First-principles data

We ran MS1 on BaS (R3m, No. 160) and found that its cell volume (hexagonal axes, 12 atoms) is 399.1 Å³.

When BaCaAg2S2F2 (P4mm, No. 99) is calculated with PBEsol, the unit cell volume is 146.7 Å³ and the number of formula units Z is 1.

When Hf3NbC4 (Cmmm, No. 65) is calculated with MACE-MPA-0 (machine-learned potential), the conventional cell volume (Z = 2) is 195.7 Å³.

When ScV2Ru3 (P4/mmm, No. 123) is calculated with r2SCAN, the volume of the unit cell (6 atoms) is 85.80 Å³.

We ran vdW-DF-C09 on NbWS4 (P-6m2, No. 187) and found that its conventional cell volume (6 atoms) is 108.0 Å³ and its volume per atom is 17.99 Å³.

We ran PBEsol on MoZn2 (R-3m, No. 166) and found that its unit-cell volume (hexagonal axes, 9 atoms) is 129.7 Å³.

We ran PBEsol on CdSnAsSb (I2_12_12_1, No. 24) and found that its unit cell volume is 495.8 Å³ and its number of atoms in the cell is 16.

When Co3GaSnS2 (R-3m, No. 166) is calculated with PBEsol, the unit cell volume (hexagonal axes, 21 atoms) is 298.6 Å³.

We ran MACE-MPA-0 (machine-learned potential) on LaPdMnGe2 (I-4m2, No. 119) and found that its conventional cell volume (Z = 2) is 196.7 Å³ and its volume per atom is 19.67 Å³.

We ran r2SCANh on LaBi7In8O24 (P1, No. 1) and found that its cell volume V is 559.2 Å³ and its number of formula units Z is 1.

We ran PET-OMat-S (machine-learned potential) on Al3InN4 (P63mc) and found that its volume of the unit cell is 189.0 Å³ and its number of formula units Z is 2.

We ran r2SCAN on LiNiAu6 (Fm-3m, No. 225) and found that its unit cell volume is 512.6 Å³ and its number of atoms in the cell is 32.